## SbO2F (Cc)
r²SCAN+D3(BJ) results
unit cell volume (16 atoms): 197.4 Å³
volume per atom: 12.34 Å³

## AgMoIO6 (P-421m)
r²SCAN+rVV10 results
unit cell volume: 255.2 Å³
number of formula units Z: 2